Simulation summary

tetragonal Mn1 Ru3 V2 [P4/mmm] was studied in AM05 (remark: not the ground state), where its magnetic moment equals 4.30 μB per formula unit.
Within r2SCAN+rVV10, orthorhombic Cs2 Te2 [Pbam] is found to have a total spin moment of 0.00 μB/formula unit.